First-principles data

Within TM, FeB-type TiSi in Pnma (+6.75% shear strain between [001] and [010]) is found to have a density of states within about 0.2 eV of the Fermi energy of 0.309 states/eV per atom. The (11-20) surface plane of Mn4AuC2As in P-6m2, No. 187 (d_slab = 5.9 Å) was studied in DFT (r2SCAN), where its density of states within about 0.2 eV of the Fermi energy equals 0.482 states/eV per atom, its spin polarisation near the Fermi level equals -12.10 % and its largest local magnetic moment (spin contribution) equals 3.489 μ_B.